{"compound": "PbO", "space_group": "P212121", "method": "GGA-PBEsol", "volume of the conventional unit cell (Z = 8) [Å³]": 299.6}
{"compound": "KTlAl2O4", "space_group": "P21", "method": "r²SCAN", "volume of the conventional unit cell [Å³]": 233.9, "number of atoms in the cell": 16}
{"compound": "Mg1 Sc5 Sn1 Zr1", "space_group": "#38", "method": "MACE-MPA-0 (machine-learned potential)", "volume of the conventional unit cell (Z = 2) [Å³]": 369.0}
{"compound": "Co1 F7 Y1", "space_group": "#14", "method": "r2SCAN+U", "volume of the conventional unit cell [Å³]": 457.9, "number of formula units Z": 4}
{"compound": "Cs1 Fe2 I8 Li1", "space_group": "#147", "method": "r2SCAN+U+rVV10", "volume of the conventional unit cell [Å³]": 464.5, "number of atoms in the cell": 12}
{"compound": "At1 Cl1 Ga1", "space_group": "#12", "method": "r2SCAN+rVV10", "volume of the conventional unit cell [Å³]": 419.3, "number of formula units Z": 4}
{"compound": "NiO", "space_group": "Fm-3m", "method": "r2SCAN+rVV10", "volume of the conventional unit cell (Z = 4) [Å³]": 71.44}
{"compound": "Al3 As4 Ga4 In1 Sb4", "space_group": "#6", "method": "GGA-PBEsol", "volume of the conventional unit cell [Å³]": 421.4, "number of formula units Z": 1, "volume per atom [Å³]": 26.34}
{"compound": "carbon dioxide", "space_group": "#60", "method": "r2SCAN+D3(BJ)-ATM", "volume of the conventional unit cell [Å³]": 172.6, "number of formula units Z": 4, "volume per atom [Å³]": 14.38}
{"compound": "In3 Ta5", "space_group": "#65", "method": "HSE", "volume of the conventional unit cell [Å³]": 303.4, "number of formula units Z": 2}
{"compound": "Ru4 Sc1 V3", "space_group": "#123", "method": "HSEsol", "volume of the conventional unit cell [Å³]": 107.5, "number of formula units Z": 1}
{"compound": "As1 K3 Nb2 Se11", "space_group": "#9", "method": "HSE06+D3", "volume of the conventional unit cell (Z = 4) [Å³]": 1755}
{"compound": "Mg2Te3O8", "space_group": "C2/c", "method": "HSE", "volume of the conventional unit cell [Å³]": 767.0, "number of atoms in the cell": 52, "volume per atom [Å³]": 14.75}
{"compound": "Br1 Cl6 Cs1 Cu1 K1", "space_group": "#119", "method": "HSE", "remark": "doubtful: the cell may not be fully relaxed", "volume of the conventional unit cell (Z = 2) [Å³]": 620.3}
{"compound": "As8 Be2 Ga3 In1 Sn2", "space_group": "#81", "method": "r²SCAN", "volume of the conventional unit cell (16 atoms) [Å³]": 371.2, "volume per atom [Å³]": 23.20}
{"compound": "Cu7 Pt2", "space_group": "#71", "method": "HSEsol", "volume of the conventional unit cell [Å³]": 222.8, "number of atoms in the cell": 18}
{"compound": "As3 S1 Sc4", "space_group": "#65", "method": "r²SCAN", "volume of the conventional unit cell (Z = 2) [Å³]": 317.3, "volume per atom [Å³]": 19.83}
{"compound": "Ga4 Pd3 Pt1 Sr2", "space_group": "#115", "method": "r²SCAN", "volume of the conventional unit cell (Z = 1) [Å³]": 199.1}
{"compound": "Li3NiCoMnO6", "space_group": "C2", "method": "PBE+D3", "volume of the conventional unit cell [Å³]": 199.0, "number of formula units Z": 2}
{"compound": "Cd2 Mg1 S2 Se1", "space_group": "#8", "method": "GGA-PBEsol", "volume of the conventional unit cell [Å³]": 302.0, "number of atoms in the cell": 12}
{"compound": "Ga1 Nb5 Sb2", "space_group": "#140", "method": "r²SCAN", "volume of the conventional unit cell [Å³]": 584.3, "number of formula units Z": 4}
{"compound": "Ca1 F6 Re1", "space_group": "#148", "method": "GGA-PBEsol", "remark": "doubtful: this method may have relaxed the cell to another structure than the given one", "volume of the conventional unit cell (hexagonal axes, Z = 3) [Å³]": 434.2}
{"compound": "Ag2 Ge1 Hg1 S1 Se3", "space_group": "#8", "method": "PET-OMat-S (machine-learned potential)", "volume of the conventional unit cell (Z = 2) [Å³]": 424.4}
{"compound": "As3 P1 Se2 Te2 Zr4", "space_group": "#1", "method": "MACE-MPA-0 (machine-learned potential)", "volume of the conventional unit cell [Å³]": 261.6, "number of atoms in the cell": 12}
{"compound": "Hf3 In2 N2", "space_group": "#164", "method": "r²SCAN", "volume of the conventional unit cell [Å³]": 115.6, "number of atoms in the cell": 7}
{"compound": "PdTeS", "space_group": "P3m1", "method": "r2SCAN+rVV10", "volume of the conventional unit cell (3 atoms) [Å³]": 61.14}
{"compound": "Au3 Cu3 Sb1 Sn5", "space_group": "#156", "method": "GGA-PBEsol", "volume of the conventional unit cell [Å³]": 245.9, "number of formula units Z": 1}
{"compound": "H5 K2 N1", "space_group": "#8", "method": "r2SCAN+rVV10", "volume of the conventional unit cell [Å³]": 238.9, "number of formula units Z": 2, "volume per atom [Å³]": 14.93}
{"compound": "Pt1 S4 Sn1", "space_group": "#10", "method": "PBE+D3(BJ)", "volume of the conventional unit cell (Z = 1) [Å³]": 119.9}
{"compound": "calcium indium oxide", "space_group": "#227", "method": "r²SCAN", "volume of the conventional unit cell [Å³]": 798.6, "number of atoms in the cell": 56}
{"compound": "In4PAsSb2", "space_group": "Ama2", "method": "SevenNet-0 (machine-learned potential)", "volume of the conventional unit cell [Å³]": 1028, "number of formula units Z": 4}
{"compound": "Mg1 Ni1 O2", "space_group": "#166", "method": "r²SCAN", "volume of the conventional unit cell (hexagonal axes, Z = 3) [Å³]": 109.6}